Computed values

At the PBEsol level, a (001) slab of Mn₆Co₅Ni intermetallic [Immm, orthorhombic] (18.0 Å film) shows a WF of 4.75 eV.

At the r2SCAN level, TiV₂Au intermetallic [P4₂/mmc, tetragonal] shows a product of resistivity and electron mean free path along the least favourable axis of 20.7 ×10⁻¹⁶ Ω m².

According to r2SCAN, Ca2MgIr3 [P63/mmc] has an interband part of Im ε(ω) at a photon energy of 0.5 eV of 45, an interband part of Im ε(ω) at a photon energy of 0.75 eV of 40, an interband part of Im ε(ω) at a photon energy of 1 eV of 42, an interband part of Im ε(ω) at a photon energy of 1.25 eV of 48, an interband part of Im ε(ω) at a photon energy of 1.5 eV of 25 and an interband part of Im ε(ω) at a photon energy of 2 eV of 13.

According to r2SCAN, AlRhO₃ (aluminum rhodium oxide) [R3c, rhombohedral] has a mass per unit volume of 6.18 g/cc, a decomposition energy ΔEd (compound minus competing phases) of 45 meV/atom and a cohesion energy of 5.59 eV/atom.

At the HSE06 level, a random mixed crystal of Cu₂SiSe₁.₁₂₅S₁.₈₇₅ [Cc, monoclinic] shows a calculated E_gap with SO coupling of 1.98 eV and a calculated band-gap bowing of 0.33 eV.

According to HSE06, La₅AgSe₈ (lanthanum silver selenide) [I4̄, tetragonal] has a calculated band gap of 2.15 eV.

According to r2SCAN+U shifted to the HSE06 gap, MnP3O9 [Cc] has a photon energy at which the direct absorption coefficient reaches 1 μm⁻¹ of 3.51 eV, a calculated absorption onset relative to the band gap of 0.03 eV, a photon energy at which the direct absorption coefficient reaches 10 μm⁻¹ of 3.58 eV, a direct contribution to the absorption coefficient at 589 nm of 0.00 per μm and an ideal solar cell efficiency η (thickness L = 0.5 μm, direct absorption) of 0.8 %.

According to r2SCAN, SrBi₂O₆ (strontium bismuth oxide) [P6₃/mcm, hexagonal] has a shear modulus G of 32.3 GPa, a Young's modulus of elasticity of 85.9 GPa, a ν of 0.33, a mass per unit volume of 6.85 g/cc, a bulk modulus −V(∂P/∂V) of 78.1 GPa and an A^U of 0.68.

At the r2SCAN level, MnFe3Ni2Ge2 [Fmmm] shows a softest optical mode frequency at q = 0 (negative if unstable) of 104.8 1/cm.

According to r2SCAN, K₂ZnAt₄O₁₂·2H₂O [C2, monoclinic] has a calculated band gap of 2.71 eV.

At the r2SCAN+SOC level, Ge₂O₇Ta₂ [Cmc2₁, orthorhombic] shows a valence-band spin splitting Δv of 2 meV, an energy separation of the spin-split conduction bands of 13 meV and a conduction band spin splitting parameter αc of 0.16 eV Å.

According to r2SCAN, Ni₂B (nickel boride) [I4/mcm, tetragonal] (at 600 K) has a wavenumber below which vibrational modes carry 50% of the heat current of 124 1/cm and a wavenumber below which vibrational modes carry 90% of the heat current of 258 1/cm.

According to r2SCAN, BaAuAl₂ intermetallic [R3̄m, rhombohedral] has a Ba magnetic moment of 0.14 μ_B, an Au magnetic moment of 0.05 μ_B and an Al magnetic moment of 0.07 μ_B.

According to PBEsol+DMFT, ScMn₂Sn₂ intermetallic [I4/mmm, tetragonal] (remark: not the ground state) has a largest lasting magnetic moment of any d shell in the paramagnetic regime of 2.958 μ_B and a maximum short-time (τ = 0) d-shell moment of 3.249 μ_B.

At the HSE06 level, φ-AgIn₂ (-3% biaxial strain in the (110) plane) (remark: doubtful) shows an E_strain of 6.665 meV/atom.

According to r2SCAN, ScMg4Au5 [P4/mmm] has a mean Bader charge on scandium atoms of 1.66 e, a mean Bader charge on magnesium atoms of 1.62 e and a mean Bader charge on gold atoms of -1.62 e.

According to r2SCAN+SOC, PdPtH₆ (palladium platinum hydride) [R3̄, rhombohedral] (-1.6% biaxial strain in the (10-10) plane) has a mean density of states in a window of roughly ±0.2 eV centred on EF of 0.129 states/eV per atom, an E_strain of 1.061 meV/atom and an average in-plane stress (σxx + σyy)/2 (tensile > 0) of -1.248 GPa.

At the WC level, AgIrS₂ (silver iridium sulfide) [R3m, rhombohedral] shows a calculated band gap of 0.19 eV.

At the r2SCAN+SOC level, AgAuBaSiTe₄ [C2, monoclinic] (remark: The undoped crystal's own electrons and holes change the coefficient by 10 μV/K or more up to 10¹⁸ per cm³ at 300 K, up to 10¹⁹ at 600 K and up to 10¹⁹ at 900 K, and the second set's often at heavier doping and lower temperature too. Those values hang on the gap, and on giving electrons and holes the same relaxation time. r2SCAN usually makes a gap too narrow. HSE06 gives these bands a gap of 0.44 eV) shows an intrinsic electrical conductivity divided by the relaxation time at room temperature of 0.014 ×10¹⁸ per Ω m s, an intrinsic electrical conductivity divided by the relaxation time at 600 K of 0.41 ×10¹⁸ per Ω m s and an intrinsic electrical conductivity divided by the relaxation time at 900 K of 1.5 ×10¹⁸ per Ω m s.

At the r2SCAN+rVV10 level, K₃Pb₂PaS₆ (potassium lead protactinium sulfide) [C2/m, monoclinic] (at 300 K) shows a median phonon MFP for thermal transport of 23 nm, a median group velocity of heat-carrying phonons of 1.8 km s⁻¹ and a median τph (heat carriers) of 10 ps.

According to r2SCAN+rVV10 with HSE06 band edges, the Sb vacancy in InSb-I (in the growth that favours it most) (remark: further charges may be stable) has a formation energy (EF = Eg/2) of 2.10 eV.

At the r2SCAN level, a (100) slab of Sr₂Pd₂Ge (strontium palladium germanide) [Fdd2, orthorhombic] (Ge termination above Sr) shows a WF of 3.15 eV.

According to rVV10, Ge₄S₅Te₃ [P3m1, trigonal] has a mean density of states in a window of roughly ±0.4 eV centred on EF of 0.405 states/eV per atom.

According to r2SCAN, HfTi₂C₂ (hafnium titanium carbide) [P3m1, trigonal] (at 5 GPa) has an atomic volume of 12.9 Å3/atom.

According to r2SCAN, CeNi9Si4 [I4/mcm] has an unscreened free-carrier plasma energy ħω_p of 2.35 eV, a smallest principal Drude plasma energy ħω_p of 1.98 eV, a lowest plasmon energy ħω_pl of 17.57 eV, a quasi-static Q_LSPR (−ε1/ε2) at 633 nm of 0.21, a solar absorptance of an opaque sample of 39 % and a luminous transmittance of a 10 nm thick film of 31 %.

At the PET-MAD, harmonic, on a structure that the potential relaxed and DFT didn't level, Cu₄HfO₄ (copper hafnium oxide) [Pcca, orthorhombic] shows a lowest zone-center optical phonon frequency (MLIP, imaginary shown as negative) of 36 1/cm, a highest Γ-point phonon frequency without LO-TO splitting (machine-learning potential) of 748 1/cm, a MLIP-predicted frequency of the softest cell-doubling mode (negative for an unstable mode) of 22 1/cm, a largest imaginary phonon frequency from a machine-learning potential (given as negative, 0 if none) of 0 1/cm, a maximum phonon frequency (machine-learning potential) of 749 1/cm and a ⟨ωph⟩ (ML potential) of 290 1/cm.

According to HSE06, orthorhombic Sb₂Se₃ has a calculated smallest direct band-gap energy Eg,dir of 1.45 eV and a calculated E_gap with SO coupling of 1.32 eV. Experimentally, it has a smallest direct gap of 1.22 eV and a band gap of 1.2 eV (orthorhombic, 0 K, approximate).

At the r2SCAN+rVV10 level, Zr(0001) on Hf-ended SrHfO3(101) (orthorhombic perovskite structure) (remark: this method failed a lab check: a work of adhesion's change between two substrates) shows a work of separation W_sep of 2.03 J/m², a work of adhesion (capped at twice the metal surface energy) of 2.03 J/m² and a contact angle of 88 deg.

At the r2SCAN+rVV10 level, La2Ni2Zn [Immm] shows a mass per unit volume of 7.65 g/cc, a decomposition energy ΔEd (compound minus competing phases) of 0 meV/atom, a cohesion energy of 4.31 eV/atom and a N(EF) of 0.77 per eV per atom.

At the r2SCAN+D3 level, rutile F₂Mg shows a top Γ-point phonon frequency ν_max with the long-range dipole-dipole (LO-TO) correction of 632 1/cm.

At the r2SCAN+U level, TiVMo₂O₆ (titanium vanadium molybdenum oxide) [R3, rhombohedral] shows a Ti 3d orbital occupancy per atom of 1.9, a centroid of the occupied Ti 3d PDOS (E_VBM = 0) of -5.49 eV, a V 3d orbital occupancy per atom of 3.4, a centroid of the occupied V 3d PDOS (E_VBM = 0) of -1.31 eV, a Mo 4d orbital occupancy per atom of 4.1 and a centroid of the occupied Mo 4d PDOS (E_VBM = 0) of -3.69 eV.

At the PBEsol level, delta-NTi (+2% biaxial strain in the (111) plane) shows a softest optical mode frequency at q = 0 (negative if unstable) of 500.1 1/cm.